Calculated properties

YLaAs$_2$Te$_2$ (space group Pmc2$_1$) (m/n superlattice, m = 1, n = 1) was studied in r2SCAN meta-GGA, where its average nearest-neighbor distance around La (CN = 9) equals 3.260 angstrom.